DFT results

formula	symmetry	experiment	functional	result
InAlSe2	R3m	-	r²SCAN+rVV10	magnetization M 0.0 μB/atom
magnesium orthotitanate	Pnma, No. 62	Mg2TiO4 (Fd-3m): formation enthalpy -2164 kJ/mol (298 K)	r²SCAN	ΔH$_f$ -3.1 eV atom⁻¹